First-principles data

orthorhombic AgAlO₂, -1% equibiaxial strain in (001) / DFT-HSE06 / calculated lowest direct band-gap energy E_dir 2.647 eV / median energy of optical excitations 10.05 eV
Ge₆S₂Te₃Se [No. 8] / DFT-r2SCAN (remark: doubtful: it relaxed to a cell whose proportions differ from the given one's by over 8%; without LO-TO splitting) / maximum zone-center phonon frequency (no LO-TO splitting) 257 cm-1
Na₂B₂₉ [No. 44] / DFT-r2SCAN / Bader partial charge averaged over Na sites 0.86 e / Bader partial charge averaged over B sites -0.06 e
Al₂InGa₂As₅ [No. 8] / DFT-r2SCAN / lowest optical phonon frequency at Γ (imaginary shown as negative) 57.07 cm-1
ZnIn₂SnAs₄ [No. 121] / r²SCAN+rVV10 / effective mass of holes in the a–b plane 0.39 m0 / hole effective mass along [001] 0.40 m0
AgRhF₄ [No. 14] / DD-PBE0 / calculated widest band gap in the vicinity of the Fermi level 2.684 eV / calculated E_gap (HOMO-LUMO) 2.684 eV
RbMnP₃O₉ [No. 146] / r²SCAN+U / E_f -2.48 eV per atom
Li₆C₃Cl₂ [No. 14] / DFT-r2SCAN / LTC in the direction of easiest heat flow at 300 K from the phonon Boltzmann equation at the r2SCAN level 2.03 W/(m·K)
Na3Mg2SbSe6 [C2/m] / DFT-HSE06 / calculated E_g (direct) 1.25 eV / bandgap calculated with spin–orbit coupling (SOC) 1.08 eV / calculated direct band gap with SOC 1.14 eV
Zr₂V₄Co₃C₃ [No. 15] / DFT-r2SCAN / V_zz(Zr) 4.44 ×10²¹ V/m² / asymmetry parameter of the electric field gradient at Zr 0.40 / Zr NQCC (absolute value) 18.9 MHz / highest Zr NQR frequency 5.51 MHz
AgH [No. 186] / DFT-PBEsol (remark: without LO-TO splitting) / maximum zone-center phonon frequency (no LO-TO splitting) 1009 cm-1
Y4CuPSe2 [P2/m] / DFT-r2SCAN / real dielectric function ε_1(633 nm) 1.4 / Im(ε) at 633 nm 4.7
Pa₃IBr₇ [No. 156] / r²SCAN+rVV10 shifted to the HSE06 gap / refractive index perpendicular to the c axis at 589 nm 1.89 / refractive index along the c axis at 589 nm 2.49
Pu₂BrCl₈ [No. 2] / r²SCAN+rVV10 / occupied Cl 3p band center relative to the valence band maximum -1.86 eV
amorphous P₅Te₂₅Se₇₀ / r²SCAN+rVV10 (remark: a learned potential made the glass) / average P Born effective charge Z* 2.01 e / average Se Born effective charge Z* -0.53 e / average Te Born effective charge Z* 1.10 e
ZrRh6Al5 [Cmmm] / DFT-r2SCAN / imaginary part of the dielectric constant due to interband transitions at 3 eV 14 / imaginary part of the dielectric constant due to interband transitions at 5 eV 9.1